compound  symmetry  method  result
CaPO3  P21/c, No. 14  DFT-r2SCAN  shortest P–O distance 1.53 angstrom; shortest Ca–O distance 2.28 angstrom
SrCa2Mg2In2  R-3m  DFT-r2SCAN  shortest Mg–In distance 2.95 angstrom; shortest Ca–In distance 3.28 angstrom; shortest Sr–Mg distance 3.66 angstrom
TaCoNiZn  F-43m, No. 216  DFT-r2SCAN  shortest Co–Zn distance 2.56 angstrom; shortest Ta–Co distance 2.56 angstrom; shortest Ta–Ni distance 2.56 angstrom
InSb2Se  Pm, No. 6  r2SCAN+rVV10  shortest Sb–Se distance 2.62 angstrom; shortest In–Se distance 2.73 angstrom; NN Sb–Sb separation 2.88 angstrom
double perovskite Cs2KBiF6  -  DFT-r2SCAN  shortest Bi–F distance 2.26 angstrom; shortest K–F distance 2.54 angstrom; shortest Cs–F distance 3.39 angstrom
YNb2O5N  P1, No. 1  DFT-r2SCAN  shortest Nb–N distance 1.76 angstrom; shortest Nb–O distance 1.82 angstrom; shortest Y–O distance 2.29 angstrom
A-type praseodymium(III) oxide  -  DFT-r2SCAN  shortest Pr–O distance 2.34 angstrom
Na2LiBi  P63/mmc, No. 194  r2SCAN+rVV10  shortest Li–Bi distance 2.92 angstrom; NN Na–Na separation 3.18 angstrom
BaLaAgSeS2  Cmcm, No. 63  r2SCAN+rVV10  shortest Ag–S distance 2.52 angstrom; shortest Ag–Se distance 2.66 angstrom; shortest La–S distance 2.92 angstrom; shortest Ba–Se distance 3.20 angstrom
Sr2CeNpP4  P2/m, No. 10  r2SCAN+rVV10  shortest Np–P distance 2.82 angstrom; shortest Ce–P distance 2.85 angstrom; shortest Sr–P distance 3.09 angstrom
Ga2TiO5  P21, No. 4  DFT-r2SCAN  shortest Ti–O distance 1.82 angstrom; shortest Ga–O distance 1.88 angstrom
MnIn5Br8  R3m, No. 160  r2SCAN+U+rVV10  shortest Mn–Br distance 2.50 angstrom; shortest In–Br distance 2.71 angstrom
CeNi2  Fd-3m, No. 227  DFT-r2SCAN  NN Ni–Ni separation 2.52 angstrom; shortest Ce–Ni distance 2.95 angstrom
KIF6  R-3  DFT-r2SCAN  shortest I–F distance 2.00 angstrom; shortest K–F distance 2.86 angstrom
Nb3AsN  Cmcm, No. 63  DFT-r2SCAN  shortest Nb–N distance 2.10 angstrom; shortest Nb–As distance 2.66 angstrom
La2Bi7O14  P1  r2SCAN+rVV10  shortest Bi–O distance 2.06 angstrom; shortest La–O distance 2.32 angstrom
Ba3SrAm2Ir2O12  P-4, No. 81  DFT-r2SCAN  shortest Ir–O distance 1.97 angstrom; shortest Am–O distance 2.21 angstrom; shortest Sr–O distance 2.71 angstrom; shortest Ba–O distance 2.78 angstrom
KPu(PO4)2  C2/m, No. 12  r2SCAN+U  shortest P–O distance 1.48 angstrom; shortest Pu–O distance 2.12 angstrom; shortest K–O distance 2.80 angstrom
Ta15Nb  Cmmm, No. 65  DFT-r2SCAN  shortest Ta–Nb distance 2.85 angstrom; NN Ta–Ta separation 2.85 angstrom
Cs2Pb3Br8  C2/m  r2SCAN+rVV10  shortest Pb–Br distance 2.96 angstrom; shortest Cs–Br distance 3.53 angstrom
PdAu4Al  Amm2  DFT-r2SCAN  shortest Au–Al distance 2.69 angstrom; shortest Pd–Al distance 2.74 angstrom; shortest Pd–Au distance 2.77 angstrom; NN Au–Au separation 2.82 angstrom
Ca2Ni2Si  Fdd2, No. 43  DFT-r2SCAN  shortest Ni–Si distance 2.30 angstrom; shortest Ca–Ni distance 2.83 angstrom
FeTe3O7Br  P21/c  r2SCAN+U  shortest Fe–O distance 1.86 angstrom; shortest Te–O distance 1.87 angstrom; shortest Te–Br distance 3.16 angstrom
Ho5Co4Si14  P21/c  DFT-r2SCAN  shortest Co–Si distance 2.27 angstrom; NN Si–Si separation 2.39 angstrom; shortest Ho–Si distance 2.88 angstrom
V6GaAs  Pm-3, No. 200  DFT-r2SCAN  NN V–V separation 2.34 angstrom; shortest V–As distance 2.64 angstrom; shortest V–Ga distance 2.65 angstrom
LaNi2Al3  Cmcm, No. 63  DFT-r2SCAN  shortest Ni–Al distance 2.39 angstrom; shortest La–Al distance 3.20 angstrom
Ni4SnSe8  F-43m, No. 216  DFT-r2SCAN  shortest Ni–Se distance 2.39 angstrom; shortest Sn–Se distance 2.55 angstrom
PmYNb2O8  I-4, No. 82  DFT-r2SCAN  shortest Nb–O distance 1.87 angstrom; shortest Y–O distance 2.36 angstrom; shortest Pm–O distance 2.41 angstrom
C16H12K2O6  P21/c, No. 14  r2SCAN+rVV10  shortest H–C distance 1.08 angstrom; shortest C–O distance 1.26 angstrom; NN C–C separation 1.38 angstrom; shortest K–O distance 2.62 angstrom
Sb2Se  P21/m, No. 11  r2SCAN+rVV10  shortest Sb–Se distance 2.66 angstrom; NN Sb–Sb separation 2.82 angstrom
C21H12ClN3O  P-1, No. 2  r2SCAN+rVV10  shortest C–H distance 1.08 angstrom; shortest C–N distance 1.16 angstrom; shortest C–O distance 1.36 angstrom; NN C–C separation 1.38 angstrom; shortest C–Cl distance 1.74 angstrom
Ag5AuCl12  P-1, No. 2  r2SCAN+rVV10  shortest Au–Cl distance 2.31 angstrom; shortest Ag–Cl distance 2.46 angstrom